Computed values

crystal	symmetry	theory	result	observed
Sc5Al3	C2/m	r2SCAN	energy above the convex hull 54 meV/atom; E$_{coh}$ per atom 4.21 eV/atom; density of states at the Fermi energy 1.06 per eV per atom; γ$_{bare}$ 20.08 mJ/(mol K²); density ρ 2.90 g/cm³	-
orthorhombic ScZn$_{2}$Sn$_{2}$	Cmcm	r2SCAN	energy above the convex hull 39 meV/atom; E$_{coh}$ per atom 2.98 eV/atom; density of states at the Fermi energy 0.26 per eV per atom; γ$_{bare}$ 3.05 mJ/(mol K²); density ρ 6.98 g/cm³; formation energy per atom including spin-orbit coupling -0.278 eV/atom	-
hexagonal Sc$_{10}$RuZn$_{3}$	P6$_{3}$/mmc	r2SCAN	energy above the convex hull 3 meV/atom; E$_{coh}$ per atom 3.94 eV/atom; density of states at the Fermi energy 0.71 per eV per atom; γ$_{bare}$ 23.2 mJ/(mol K²); density ρ 4.20 g/cm³	-
SrMgPt2Zn2	P-3m1	r2SCAN	energy above the convex hull 0.0 meV/atom; E$_{coh}$ per atom 3.71 eV/atom; density of states at the Fermi energy 0.34 per eV per atom; γ$_{bare}$ 4.74 mJ/(mol K²); density ρ 8.82 g/cm³; formation energy per atom including spin-orbit coupling -0.705 eV/atom	-
hexagonal CaPd$_{6}$Si$_{4}$	P$\bar{6}$m2	r2SCAN	energy above the convex hull 0.0 meV/atom; E$_{coh}$ per atom 4.87 eV/atom; density of states at the Fermi energy 0.28 per eV per atom; γ$_{bare}$ 7.3 mJ/(mol K²); density ρ 7.79 g/cm³	-
Y6ZnIn2	P-62m	r2SCAN	energy above the convex hull 0.0 meV/atom; E$_{coh}$ per atom 3.87 eV/atom; density of states at the Fermi energy 0.58 per eV per atom; γ$_{bare}$ 12.33 mJ/(mol K²); density ρ 5.35 g/cm³	-
MnRhP	P-62m	r2SCAN	energy above the convex hull 7 meV/atom; E$_{coh}$ per atom 4.76 eV/atom; density of states at the Fermi energy 0.27 per eV per atom; γ$_{bare}$ 1.92 mJ/(mol K²); density ρ 7.78 g/cm³	-
tetragonal Sr$_{3}$AgO$_{4}$	P4/mmm	r2SCAN	energy above the convex hull 98 meV/atom; E$_{coh}$ per atom 4.68 eV/atom; density of states at the Fermi energy 0.10 per eV per atom; γ$_{bare}$ 1.92 mJ/(mol K²); density ρ 5.60 g/cm³	-
AgAuSe4	P21/m	r2SCAN+rVV10	energy above the convex hull 0.0 meV/atom; E$_{coh}$ per atom 3.06 eV/atom; density of states at the Fermi energy 0.01 per eV per atom; γ$_{bare}$ 0.12 mJ/(mol K²); density ρ 7.37 g/cm³; formation energy per atom including spin-orbit coupling -0.096 eV/atom	-
Ru2Ir3	C2/c	r2SCAN	energy above the convex hull 17 meV/atom; E$_{coh}$ per atom 6.82 eV/atom; density of states at the Fermi energy 0.92 per eV per atom; γ$_{bare}$ 10.90 mJ/(mol K²); density ρ 18.57 g/cm³; formation energy per atom including spin-orbit coupling -0.037 eV/atom	-
tetragonal Au$_{5}$GaBi	P4/mmm	r2SCAN	energy above the convex hull 100 meV/atom; E$_{coh}$ per atom 3.15 eV/atom; density of states at the Fermi energy 0.35 per eV per atom; γ$_{bare}$ 5.88 mJ/(mol K²); density ρ 14.8 g/cm³; formation energy per atom including spin-orbit coupling 0.050 eV/atom	-
rhombohedral ScHf$_{2}$TaCo$_{8}$	R3m	r2SCAN	energy above the convex hull 50 meV/atom; E$_{coh}$ per atom 5.42 eV/atom; density of states at the Fermi energy 0.52 per eV per atom; γ$_{bare}$ 14.8 mJ/(mol K²); density ρ 10.91 g/cm³; formation energy per atom including spin-orbit coupling -0.212 eV/atom	-
monoclinic CaCoZn	Cm	r2SCAN	energy above the convex hull 117 meV/atom; E$_{coh}$ per atom 2.81 eV/atom; density of states at the Fermi energy 0.29 per eV per atom; γ$_{bare}$ 2.07 mJ/(mol K²); density ρ 4.84 g/cm³	-
monoclinic SrRuGa$_{3}$	C2/m	r2SCAN	energy above the convex hull 10 meV/atom; E$_{coh}$ per atom 3.81 eV/atom; density of states at the Fermi energy 0.07 per eV per atom; γ$_{bare}$ 0.85 mJ/(mol K²); density ρ 6.54 g/cm³	-
Y2Mg3Cu	R-3m	r2SCAN	energy above the convex hull 80 meV/atom; E$_{coh}$ per atom 2.95 eV/atom; density of states at the Fermi energy 0.62 per eV per atom; γ$_{bare}$ 8.70 mJ/(mol K²); density ρ 3.74 g/cm³	-
rhombohedral TaSeS	R3m	r2SCAN+rVV10	energy above the convex hull 7 meV/atom; density of states at the Fermi energy 0.53 per eV per atom; γ$_{bare}$ 3.75 mJ/(mol K²); density ρ 7.68 g/cm³; formation energy per atom including spin-orbit coupling -1.067 eV/atom	-
Cr$_{2}$GeC MAX phase	P6$_{3}$/mmc	r2SCAN	energy above the convex hull 0.0 meV/atom; E$_{coh}$ per atom 4.66 eV/atom; density of states at the Fermi energy 0.71 per eV per atom; γ$_{bare}$ 6.68 mJ/(mol K²); density ρ 6.57 g/cm³	Sommerfeld coefficient 25 mJ/(mol K²) (Cr2AlC type, specific heat), density 6.86 g/cm³ (H-phase, x-ray density)
MgCu5Ga7	Imm2	r2SCAN	energy above the convex hull 62 meV/atom; E$_{coh}$ per atom 3.24 eV/atom; density of states at the Fermi energy 0.25 per eV per atom; γ$_{bare}$ 7.7 mJ/(mol K²); density ρ 7.29 g/cm³	-
tetragonal La$_{2}$Rh$_{5}$Sb$_{2}$	P4/mmm	r2SCAN	energy above the convex hull 148 meV/atom; E$_{coh}$ per atom 5.11 eV/atom; density of states at the Fermi energy 0.43 per eV per atom; γ$_{bare}$ 9.09 mJ/(mol K²); density ρ 9.41 g/cm³; formation energy per atom including spin-orbit coupling -0.641 eV/atom	-
monoclinic ZrSiP$_{2}$	Pm	r2SCAN	energy above the convex hull 26 meV/atom; E$_{coh}$ per atom 5.13 eV/atom; density of states at the Fermi energy 0.013 per eV per atom; γ$_{bare}$ 0.12 mJ/(mol K²); density ρ 4.43 g/cm³	-
orthorhombic Mn$_{2}$FeSi	Pmmm	r2SCAN	energy above the convex hull 52 meV/atom; E$_{coh}$ per atom 4.17 eV/atom; density of states at the Fermi energy 0.47 per eV per atom; γ$_{bare}$ 4.44 mJ/(mol K²); density ρ 6.63 g/cm³	-
tetragonal ordered Ta$_{2.5}$Nb$_{0.5}$Pt	P$\bar{4}$m2	r2SCAN	energy above the convex hull 0.0 meV/atom; E$_{coh}$ per atom 7.66 eV/atom; density of states at the Fermi energy 1.12 per eV per atom; γ$_{bare}$ 10.60 mJ/(mol K²); density ρ 16.72 g/cm³; formation energy per atom including spin-orbit coupling -0.478 eV/atom	-
orthorhombic La$_{2}$AlGe$_{3}$	Imm2	r2SCAN	energy above the convex hull 23 meV/atom; E$_{coh}$ per atom 4.61 eV/atom; density of states at the Fermi energy 0.40 per eV per atom; γ$_{bare}$ 5.64 mJ/(mol K²); density ρ 6.04 g/cm³	-
cubic SrNbO$_{3}$	-	r2SCAN	energy above the convex hull 4 meV/atom; E$_{coh}$ per atom 6.44 eV/atom; density of states at the Fermi energy 0.24 per eV per atom; γ$_{bare}$ 2.80 mJ/(mol K²); density ρ 5.76 g/cm³	-
rhombohedral Y$_{3}$HfAl$_{8}$	R3m	r2SCAN	energy above the convex hull 26 meV/atom; E$_{coh}$ per atom 4.49 eV/atom; density of states at the Fermi energy 0.37 per eV per atom; γ$_{bare}$ 10.6 mJ/(mol K²); density ρ 4.73 g/cm³; formation energy per atom including spin-orbit coupling -0.538 eV/atom	-
monoclinic BiPtTe	P2$_{1}$/m	r2SCAN+rVV10	energy above the convex hull 29 meV/atom; E$_{coh}$ per atom 4.06 eV/atom; density of states at the Fermi energy 0.44 per eV per atom; γ$_{bare}$ 3.09 mJ/(mol K²); density ρ 11.36 g/cm³; formation energy per atom including spin-orbit coupling -0.305 eV/atom	BiPtTe (maslovite, Pa-3): density 11.81 g/cm³
trigonal SrAl$_{2}$SnSi	P3m1	r2SCAN	energy above the convex hull 54 meV/atom; E$_{coh}$ per atom 3.69 eV/atom; density of states at the Fermi energy 0.16 per eV per atom; γ$_{bare}$ 1.85 mJ/(mol K²); density ρ 3.79 g/cm³; formation energy per atom including spin-orbit coupling -0.307 eV/atom	-
cubic HfRu$_{3}$C	Pm$\bar{3}$m	r2SCAN	energy above the convex hull 36 meV/atom; E$_{coh}$ per atom 6.97 eV/atom; density of states at the Fermi energy 0.26 per eV per atom; γ$_{bare}$ 3.10 mJ/(mol K²); density ρ 12.25 g/cm³; formation energy per atom including spin-orbit coupling -0.396 eV/atom	-
tetragonal Sc$_{5}$Sb$_{4}$S	I4/mmm	r2SCAN	energy above the convex hull 55 meV/atom; E$_{coh}$ per atom 4.60 eV/atom; density of states at the Fermi energy 0.26 per eV per atom; γ$_{bare}$ 6.2 mJ/(mol K²); density ρ 5.15 g/cm³; formation energy per atom including spin-orbit coupling -1.270 eV/atom	-
hexagonal ScCu$_{2}$Ga	P6$_{3}$/mmc	r2SCAN	energy above the convex hull 18 meV/atom; E$_{coh}$ per atom 4.07 eV/atom; density of states at the Fermi energy 0.53 per eV per atom; γ$_{bare}$ 5.04 mJ/(mol K²); density ρ 6.65 g/cm³	-
Y3Co7Zn2	R-3m	r2SCAN	energy above the convex hull 51 meV/atom; E$_{coh}$ per atom 4.18 eV/atom; density of states at the Fermi energy 0.49 per eV per atom; γ$_{bare}$ 13.7 mJ/(mol K²); density ρ 7.39 g/cm³	-
SrLaSn2	P4/mmm	r2SCAN	energy above the convex hull 115 meV/atom; E$_{coh}$ per atom 3.80 eV/atom; density of states at the Fermi energy 0.54 per eV per atom; γ$_{bare}$ 5.08 mJ/(mol K²); density ρ 6.16 g/cm³; formation energy per atom including spin-orbit coupling -0.744 eV/atom	-